First-principles data

At the PET-MAD-S 1.6 (machine-learned potential) level, magnesium silver tin selenide (MgAg2SnSe4) (space group P-42m, tetragonal) (-3% uniaxial strain along [001]) shows a lowest ω_opt(Γ) (< 0 if imaginary) of 20.00 cm-1.
According to HSE06 with r2SCAN's spin-orbit shift, BiOBr on SnS2 has a calculated band gap Eg of SnS2 of 2.457 eV and a calculated band gap Eg of BiOBr of 3.083 eV.